DFT results

NbGa [Pnma]; r²SCAN; bulk modulus K: 167 GPa
La6Sb3As2Se [C2/m]; r2SCAN+rVV10; DOS-weighted average of E − E_F over occupied Se 4p states: -4.05 eV
CrTiV2O6 [R3]; r2SCAN+U; hydrostatic pressure coefficient of the energy gap: 1.6 meV/GPa; computed hydrostatic deformation potential of the gap (dE_g/dlnV): -0.35 eV; computed volume deformation potential of the minimum direct band gap: 0.18 eV; log-log slope of magnetic moment versus volume: 0.36; bulk modulus B: 217 GPa
Cu3NbSe2S2 [Cmm2], electrons; HSE06 + spin-orbit coupling; peak thermoelectric power factor per relaxation time at 300 K: 14 ×10¹⁰ W/(m K² s); peak thermoelectric power factor per relaxation time at 600 K: 33 ×10¹⁰ W/(m K² s); peak thermoelectric power factor per relaxation time at 900 K: 44 ×10¹⁰ W/(m K² s)
Mg2Pd3O8 [C2/m], at 600 K; r²SCAN; a-axis κ_ph within one 100 nm crystallite: 3.8 W m-1 K-1; b-axis κ_ph within one 100 nm crystallite: 10 W m-1 K-1; intragrain lattice thermal conductivity along c for a grain size of 100 nm: 11 W m-1 K-1
beta-Si3N4 [P63/m], interstitial Si; r2SCAN with HSE06 band edges (remark: further charges may be stable); ZPL (e⁻ capture at q = +2): 3.64 eV; Franck–Condon shift for electron capture at charge +2: 0.62 eV; avg. phonon energy (e⁻ capture at q = +2): 79 meV; PL peak position for radiative electron capture by the +2 charge state: 3.02 eV
C14H16CdN10O8 [P-1]; HSE; computed band gap: 4.00 eV
Y3Mg2RhPt2Zn [Amm2]; r²SCAN; elastic stiffness C11: 126 GPa; elastic stiffness C12: 80.6 GPa; elastic stiffness C13: 83.1 GPa; elastic stiffness C22: 134 GPa; elastic stiffness C23: 68.6 GPa; elastic stiffness C33: 122 GPa